Calculated properties

Ga2SbS4 (I4/m), (001) in-plane biaxial strain of +2.4%, no out-of-plane cell relaxation; r2SCAN meta-GGA; lowest zone-center optical phonon frequency (negative if imaginary): -46.49 cm^-1
TiNi15Zn4 (P4/mmm); r2SCAN meta-GGA; electron occupation of the 3d subshell per titanium atom: 3.0; Ti 3d-band center vs. EF (occupied states): -2.71 eV; electron occupation of the 3d subshell per nickel atom: 8.9; Ni 3d-band center vs. EF (occupied states): -1.93 eV; electron occupation of the 3d subshell per zinc atom: 10; Zn 3d-band center vs. EF (occupied states): -7.25 eV
cubic diamond (carbon), carbon–germanium defect pair (C_i–Ge_C); HSE06 hybrid DFT; binding energy Eb for Fermi energy at the valence band edge (energy released on pairing): 1.23 eV; binding energy Eb for Fermi energy at mid-gap (energy released on pairing): 1.38 eV; binding energy Eb for neutral pair from neutral constituents (energy released on pairing): 1.38 eV
intermetallic Ca6In3Al (P2_1/m); r2SCAN meta-GGA; average volume per atom: 29.6 Å³/atom
La4MnSi3O13 (P6_3), T/K = 300; r2SCAN+U; 50% quantile of the κL-weighted phonon frequency distribution: 50 cm^-1; 90% quantile of the κL-weighted phonon frequency distribution: 154 cm^-1
Bi2SeS2 (R-3m), T/K = 300; r2SCAN+rVV10; median phonon MFP for thermal transport: 32 nm; κ-weighted median phonon speed: 1.6 km s⁻¹; median τph (heat carriers): 17 ps
chalcopyrite MgSnAs2; r2SCAN+rVV10; shear modulus μ: 25 GPa; Young's modulus E: 64 GPa
lead mercury telluride (Pb7HgTe8) (Pmmm), bismuth at the tellurium position (Bi_Te) (site 1 of 5), 1 in every 16 substituted; DFT (PBEsol); energy of substitution: 1.34 eV